Computed values

AcCuAsH (No. 156) by r2SCAN -> energy above hull 0.0 meV/atom, cohesive energy 4.12 eV/atom, density 8.43 g/cm³, formation energy with spin-orbit coupling -0.959 eV/atom
Cs2RbCeF6 (P21/c) by r2SCAN+U -> energy above hull 5 meV/atom, density 4.24 g/cm³
SnAs2O7 (P21/c) by r2SCAN -> energy above hull 0.0 meV/atom, cohesive energy 4.35 eV/atom, density 4.51 g/cm³, formation energy with spin-orbit coupling -1.453 eV/atom
C10H10Cl4N4Zn (C2/c) by r2SCAN+rVV10 -> energy above hull 226 meV/atom, cohesive energy 4.63 eV/atom, density 1.89 g/cm³
K2NaIrO6 (No. 225) by r2SCAN -> energy above hull 74 meV/atom, cohesive energy 3.82 eV/atom, density 4.56 g/cm³, formation energy with spin-orbit coupling -1.126 eV/atom
BaCuTeO6 (P312) by r2SCAN -> energy above hull 67 meV/atom, cohesive energy 4.21 eV/atom, density 5.32 g/cm³, formation energy with spin-orbit coupling -1.400 eV/atom
Li2PuSbSe4 (No. 10) by r2SCAN -> energy above hull 12 meV/atom, cohesive energy 3.61 eV/atom, density 6.04 g/cm³, formation energy with spin-orbit coupling -1.211 eV/atom
CaNF (C2/m) by r2SCAN -> energy above hull 68 meV/atom, cohesive energy 4.96 eV/atom, density 2.98 g/cm³
C10H7BF2 (P21/c) by r2SCAN+rVV10 -> energy above hull 125 meV/atom, cohesive energy 5.47 eV/atom, density 1.51 g/cm³
Rb2CeUN4 (No. 10) by r2SCAN -> energy above hull 0.0 meV/atom, cohesive energy 4.89 eV/atom, density 6.80 g/cm³, formation energy with spin-orbit coupling -1.151 eV/atom
Cs3LaTm2Te6 (No. 12) by r2SCAN+rVV10 (remark: 4f levels left out) -> energy above hull 7 meV/atom, density 5.75 g/cm³, formation energy with spin-orbit coupling -1.654 eV/atom
Ga2SiTe (I-42d) by r2SCAN+rVV10 -> energy above hull 28 meV/atom, cohesive energy 3.53 eV/atom, density 4.81 g/cm³, formation energy with spin-orbit coupling -0.176 eV/atom
BaGeS2 (No. 14) by r2SCAN+rVV10 -> energy above hull 101 meV/atom, cohesive energy 4.53 eV/atom, density 4.25 g/cm³
KTlCo2Cl6 (C2/c) by r2SCAN+U+rVV10 -> energy above hull 65 meV/atom, density 3.36 g/cm³, formation energy with spin-orbit coupling -1.252 eV/atom
InGaWO6 (No. 163) by r2SCAN -> energy above hull 42 meV/atom, cohesive energy 5.44 eV/atom, density 7.54 g/cm³, formation energy with spin-orbit coupling -2.074 eV/atom
orthorhombic CsAgCl2 by r2SCAN+rVV10 -> energy above hull 0.0 meV/atom, cohesive energy 3.16 eV/atom, density 4.47 g/cm³
Sr2MnS3 (No. 62) by r2SCAN -> energy above hull 21 meV/atom, cohesive energy 4.61 eV/atom, density 3.75 g/cm³
NaCuMgS2 (P2/c) by r2SCAN -> energy above hull 73 meV/atom, cohesive energy 3.61 eV/atom, density 2.74 g/cm³
Ag3PSe4 (No. 218) by r2SCAN -> energy above hull 31 meV/atom, cohesive energy 2.90 eV/atom, density 5.82 g/cm³
Na2PbF6 (No. 162) by r2SCAN -> energy above hull 0.0 meV/atom, cohesive energy 3.71 eV/atom, density 4.77 g/cm³, formation energy with spin-orbit coupling -2.541 eV/atom
C20H15NO (No. 2) by r2SCAN+rVV10 -> energy above hull 191 meV/atom, cohesive energy 5.34 eV/atom, density 1.41 g/cm³
CdNpBr6 (No. 12) by r2SCAN+rVV10 -> energy above hull 20 meV/atom, cohesive energy 3.27 eV/atom, density 5.35 g/cm³, formation energy with spin-orbit coupling -1.367 eV/atom
C11H16N4O2S (No. 2) by r2SCAN+rVV10 -> energy above hull 229 meV/atom, cohesive energy 4.57 eV/atom, density 1.45 g/cm³
Cu2CdSnSe2S2 (Fmm2) by r2SCAN -> energy above hull 20 meV/atom, cohesive energy 3.37 eV/atom, density 5.28 g/cm³, formation energy with spin-orbit coupling -0.482 eV/atom
RbSeF5 (Pnma) by r2SCAN -> energy above hull 0.0 meV/atom, cohesive energy 3.35 eV/atom, density 3.65 g/cm³
K4Cu3(HAsO4)2(AsO4)2 (No. 14) by r2SCAN -> energy above hull 0.0 meV/atom, cohesive energy 4.09 eV/atom, density 3.73 g/cm³
CsMnGa2(PO4)3·2H2O (No. 15) by r2SCAN+U -> energy above hull 0.0 meV/atom, density 3.64 g/cm³
CuNi2F6 (No. 12) by r2SCAN+U -> energy above hull 75 meV/atom, density 4.81 g/cm³
AcAlSeO6 (No. 149) by r2SCAN -> energy above hull 48 meV/atom, cohesive energy 5.32 eV/atom, density 6.26 g/cm³, formation energy with spin-orbit coupling -2.350 eV/atom
Sc2PoS2 (No. 71) by r2SCAN+rVV10 -> energy above hull 36 meV/atom, cohesive energy 5.22 eV/atom, density 4.71 g/cm³, formation energy with spin-orbit coupling -1.777 eV/atom
LiThNS (No. 129) by r2SCAN -> energy above hull 34 meV/atom, cohesive energy 5.77 eV/atom, density 6.71 g/cm³, formation energy with spin-orbit coupling -1.950 eV/atom
Tl6In3Br14 (No. 143) by r2SCAN+rVV10 -> energy above hull 45 meV/atom, cohesive energy 2.80 eV/atom, density 5.72 g/cm³, formation energy with spin-orbit coupling -0.896 eV/atom